{"formula": "anatase titanium(IV) oxide", "case": "F interstitial migration, charge state -1", "xc": "CCSD(T) embedded in RPA+", "remark": "this method missed its lab check", "E_mig for diffusion in three dimensions [eV]": 0.17}
{"formula": "monoclinic zirconium(IV) oxide", "case": "vacancy-assisted diffusion of substitutional Al on Zr sites, charge state -5", "xc": "r2SCAN", "remark": "The guest and the vacancy have formal charges of one sign, so they may repel, and be kept together only by the definition; this method missed its lab check", "migration energy along the [0 0 1] direction [eV]": 1.85}